Crystal, Symmetry, Functional, Magnetization M [Bohr magnetons per atom]
AgSr3Ba, "Pm-3m, no. 221", DFT (r2SCAN), 0.01
Ni2HgO3, "R-3m, no. 166", r2SCAN+U, 0.00